tetragonal copper germanide (Cu3Ge) (I4/mmm); r2SCAN; volume: 12.4 Å³/atom
AuSn(10-10) (P6_3/mmc) with a SrGa4(101) (I4/mmm) overlayer; r2SCAN+rVV10; work of separation: 1.62 J/m²; shortest distance across: 2.76 Å; contact potential: -2.08 eV
CuAlS2(101) (I-42d) with a SrSnO3(001) (Pnma) overlayer; r2SCAN+rVV10; work of separation: 1.68 J/m²; shortest distance across: 1.77 Å; interface dipole: -1.77 eV
SiOF2 (Pbcm); r2SCAN+rVV10; electron mass (along c): 0.54 m_e; electron mass (along b): 0.58 m_e; electron mass (along a): 0.59 m_e
praseodymium iron garnet (Pr3Fe5O12); r2SCAN+U; net moment without 4f moments: 5 μB per formula unit; magnetisation without 4f moments: 0.23 T
monoclinic gadolinium bismuth oxide (GdBiO4) (C2/c), evaluated at temperature T = 300 K; r2SCAN; lattice thermal conductivity: 4.5 W/(m K); isotopically pure lattice thermal conductivity: 4.5 W/(m K); lattice thermal conductivity in 100 nm grains: 3.1 W/(m K); lattice thermal diffusivity: 1.8 mm²/s; isochoric heat capacity: 2.46 MJ/(m³ K); heat capacity weighted anharmonic linewidth percent of frequency: 2.5
BaAgScTe2Se (Cmcm); r2SCAN+rVV10; mean electron mass: 0.65 m_e
AgIn5Se8(001) (P-42m) with a NbN(10-12) (P-6m2) overlayer, fit 2; r2SCAN+rVV10 (remark: this method failed a lab check: work of separation); work of separation: 2.80 J/m²
LaNiGa (P-6m2); PBEsol; lowest optical phonon at the zone centre (negative if imaginary): 112.4 cm⁻¹
hexagonal lanthanum gold silicide (LaAuSi) (P6_3mc); HSE06; density of states within about 0.2 eV of the Fermi level: 0.336 states/eV per atom
hexagonal barium titanium oxide (BaTiO3) (P6_3/mmc); r2SCAN; energy of formation: -3.38 eV/atom; vs experiment: BaTiO3 (P4mm): formation enthalpy -1659.8 kJ/mol (298 K)
trigonal magnesium indium selenide (Mg2In2Se5) (P-3m1), Mg-on-In antisite, under the most favorable growth conditions for the defect; r2SCAN+rVV10 with HSE06 band edges; formation energy with Fermi level in mid gap: 0.34 eV